- HfCo5 [F-43m, cubic]: DFT (r2SCAN) absolute local spin moment on Hf including SOC 0.34 Bohr magnetons, net spin moment with SOC 7.66 μB per formula unit
- TiVCr2N4 [Pmm2], at 1.5 GPa: DFT-PBEsol (remark: doubtful) longest Cr–X distance (X = first-shell neighbor) 2.058 Å, ΔV/V_0 -0.539 %
- Mn4FeGa [Cm, monoclinic]: DFT (r2SCAN) heat of formation -0.06 eV/atom
- ScAu3 [Pmmn, orthorhombic]: DFT (r2SCAN) imaginary part of the interband dielectric function at 0.5 eV 71, imaginary part of the interband dielectric function at 0.75 eV 40, imaginary part of the interband dielectric function at 1 eV 26, imaginary part of the interband dielectric function at 1.25 eV 18, imaginary part of the interband dielectric function at 1.5 eV 19, imaginary part of the interband dielectric function at 2 eV 15